At the r²SCAN level, LuCu4Ga (space group Cmmm) shows a unit cell volume of 174.8 Å³ and a number of formula units Z of 2.

At the r²SCAN level, Na5NbO5 (space group #15) shows a unit cell volume of 610.7 Å³ and a number of formula units Z of 4.

According to GGA-PBEsol, CrFeNiZn (space group #99) has a unit cell volume of 48.65 Å³ and a number of atoms in the cell of 4.

According to GGA-PBEsol, LiRhIn2 (space group #225) has a unit cell volume of 265.9 Å³ and a number of formula units Z of 4.

According to LDA, Al4TeSeP2 (space group #42) has a unit cell volume of 662.0 Å³ and a number of formula units Z of 4.

At the r²SCAN level, BaGe2F6 (space group Immm) shows a unit cell volume (Z = 2) of 303.3 Å³.

At the r²SCAN+U level, PrVO3 (space group #14) shows a unit cell volume of 240.8 Å³, a number of atoms in the cell of 20 and a volume per atom of 12.04 Å³.

According to GGA-PBE, ZrVGe (space group #139) has a unit cell volume (12 atoms) of 204.5 Å³ and a volume per atom of 17.04 Å³.

At the SevenNet-l3i5 (machine-learned potential) level, HgSc2Zr (space group #123) shows a unit cell volume of 93.25 Å³, a number of atoms in the cell of 4 and a volume per atom of 23.31 Å³.

According to r²SCAN+rVV10, Ba2GeTe2Se2 (space group P21/m) has a unit cell volume (14 atoms) of 472.6 Å³ and a volume per atom of 33.76 Å³.

At the r²SCAN level, MoSiC2 (space group #160) shows a unit cell volume (hexagonal axes, Z = 3) of 139.3 Å³.

According to LDA, Ge2SeS (space group #26) has a unit cell volume (8 atoms) of 162.6 Å³.